Crystal, Space group, Functional, Result
ilmenite-type CuVO3, R-3, HSE06 hybrid DFT, "cell volume V (hexagonal axes, 30 atoms) 306.1 Å³; volume per atom 10.20 Å³"
Nb2PtAl3, Cmmm, r2SCAN meta-GGA, unit cell volume 190.8 Å³; number of atoms in the cell 12; volume per atom 15.90 Å³